Sc2PAs [P4/mmm, no. 123], substitutional Se impurity at the As site (Se_As), sublattice concentration 1/8
functional: DFT-PBEsol
substitution energy E_sub: -1.15 eV

Pt2CuAl [P4/mmm], Ni substituting for Cu, 1 in 8
functional: DFT-PBEsol
substitution energy E_sub: 0.09 eV

Ta3W3Mo [R3m, no. 160], substitutional Re impurity at the Mo site (Re_Mo), sublattice concentration 1/4
functional: DFT-PBEsol
substitution energy E_sub: -0.38 eV

NiGa5 [I4/mcm, no. 140], substitutional Au impurity at the Ni site (Au_Ni), sublattice concentration 1/4
functional: DFT-PBEsol
remark: doubtful
substitution energy E_sub: 0.81 eV

Zr2Pd4ZnAl [P-3m1, no. 164], substitutional Fe impurity at the Pd site (Fe_Pd) (next to 4 Pd, 3 Zn and 4 Zr), sublattice concentration 1/16
functional: DFT-PBEsol
substitution energy E_sub: 1.44 eV

Th5Pb3 [P6_3/mcm, no. 193], substitutional Ga impurity at the Pb site (Ga_Pb), sublattice concentration 1/12
functional: SevenNet-0 (machine-learned potential)
substitution energy E_sub: -0.13 eV

cubic KTaO3, substitutional Li impurity at the Ta site (Li_Ta), sublattice concentration 1/8
functional: WC
remark: doubtful: it includes the strain energy of another functional's geometry
substitution energy E_sub: 12.55 eV

WAs₂ [C2/m], bromine substitutional on arsenic (6-fold site), site fraction 1/24
functional: DFT (LDA)
remark: doubtful: it includes the strain energy of another functional's geometry
substitution energy E_sub: 1.76 eV

TlSe-type InGaTe2, substitutional Ge impurity at the Te site (Ge_Te), sublattice concentration 1/16
functional: SCAN+rVV10
remark: doubtful: it includes the strain energy of another functional's geometry
substitution energy E_sub: 1.70 eV

M'-YTaO4 [P2/c], Cu substituting for Ta, 1 in 4
functional: GAM
remark: doubtful: it includes the strain energy of another functional's geometry
substitution energy E_sub: 12.00 eV

Ca2Zn2In [P4/mbm, no. 127], substitutional Mg impurity at the In site (Mg_In), sublattice concentration 1/6
functional: DFT (r2SCAN)
substitution energy E_sub: 0.67 eV

GaAlTeS [P3m1, no. 156], substitutional Bi impurity at the Te site (Bi_Te), sublattice concentration 1/9
functional: DFT (LDA)
remark: doubtful: it includes the strain energy of another functional's geometry
substitution energy E_sub: 1.35 eV

Y2Rh3Au [R-3m, no. 166], substitutional Pd impurity at the Au site (Pd_Au), sublattice concentration 1/4
functional: DFT-PBEsol
substitution energy E_sub: -0.20 eV

Ti2W2N3 [I4/mmm, no. 139], substitutional C impurity at the N site (C_N) (next to 4 Ti and 2 W), sublattice concentration 1/15
functional: r2SCAN+SOC
remark: doubtful: it includes the strain energy of another functional's geometry
substitution energy E_sub: 1.21 eV

ScHfPd4Ga2 [P-6m2], Zr substituting for Hf, 1 in 4
functional: DFT (r2SCAN)
substitution energy E_sub: -0.09 eV

cubic TiAl3, substitutional Pt impurity at the Al site (Pt_Al), sublattice concentration 1/24
functional: hybrid DFT (HSE06)
substitution energy E_sub: -2.88 eV

Pb5Sn3S4Se4 [Pmm2], Al substituting for Sn (site 3 of 3), 1 in 6
functional: TM
remark: doubtful: it includes the strain energy of another functional's geometry
substitution energy E_sub: 0.30 eV

HfSTe [P-3m1, no. 164], substitutional Bi impurity at the Te site (Bi_Te), sublattice concentration 1/8
functional: r2SCAN-L
remark: doubtful: it includes the strain energy of another functional's geometry
substitution energy E_sub: 1.65 eV

NaBaScSi2O7 [P2_1/m, no. 11], substitutional H impurity at the O site (H_O) (site 1 of 5), sublattice concentration 1/14
functional: SCAN+rVV10
remark: doubtful: it includes the strain energy of another functional's geometry
substitution energy E_sub: 7.15 eV

TaPd [P4/nmm, no. 129], substitutional Cd impurity at the Pd site (Cd_Pd), sublattice concentration 1/16
functional: SevenNet-l3i5 (machine-learned potential)
substitution energy E_sub: 1.49 eV

CaIrB [C2/m, no. 12], substitutional Ta impurity at the Ca site (Ta_Ca), sublattice concentration 1/12
functional: PET-MAD-S 1.6 (machine-learned potential)
remark: doubtful
substitution energy E_sub: 2.36 eV

Ca2SnO4 [Pbam, no. 55], substitutional Ge impurity at the Sn site (Ge_Sn), sublattice concentration 1/8
functional: DFT (LDA)
remark: doubtful: it includes the strain energy of another functional's geometry
substitution energy E_sub: -0.04 eV

MgAg2GeS4 [I-4, no. 82], substitutional P impurity at the S site (P_S), sublattice concentration 1/16
functional: MS0
remark: doubtful: it includes the strain energy of another functional's geometry
substitution energy E_sub: 1.79 eV

stannite Cu2CdSnS4 [I-42m, no. 121], substitutional Mn impurity at the Cu site (Mn_Cu), sublattice concentration 1/8
functional: DFT (r2SCAN)
substitution energy E_sub: -0.36 eV

MnFeGa12 [Amm2, no. 38], substitutional Zn impurity at the Ga site (Zn_Ga) (next to 1 Fe and 10 Ga), sublattice concentration 1/24
functional: DFT (LDA)
remark: doubtful: it includes the strain energy of another functional's geometry
substitution energy E_sub: -0.32 eV

RbCu2I3 [Pnma, no. 62], substitutional Sr impurity at the Rb site (Sr_Rb), sublattice concentration 1/8
functional: DFT-PBEsol
substitution energy E_sub: 1.04 eV

CdZnGeO4 [Imma], Sb substituting for Zn, 1 in 4
functional: PET-MAD-S 1.6+D3(BJ) (machine-learned potential)
remark: doubtful: it relaxed to a cell whose proportions differ from the given one's by over 8%
substitution energy E_sub: 2.50 eV

ilmenite-type ZnGeO3 [R-3], Pb substituting for Zn, 1 in 8
functional: hybrid DFT (HSE06)
remark: doubtful: it includes the strain energy of another functional's geometry
substitution energy E_sub: 3.11 eV

MgCd3Se3Te [P3m1], As substituting for Se (site 3 of 3), 1 in 12
functional: DFT-PBEsol
substitution energy E_sub: 1.84 eV

SrYCuS3 [Cmcm], As substituting for S (5-fold site), 1 in 18
functional: rev-vdW-DF2
remark: doubtful: it includes the strain energy of another functional's geometry
substitution energy E_sub: 2.93 eV

Ca3CoIn3Sn2 [P-62m], Mg substituting for Sn, 1 in 6
functional: PET-OMat-S (machine-learned potential)
substitution energy E_sub: 0.79 eV

Th2Al2C3 [Pnnm], Ba substituting for Th, 1 in 8
functional: hybrid DFT (HSE06)
remark: doubtful: it includes the strain energy of another functional's geometry
substitution energy E_sub: 4.07 eV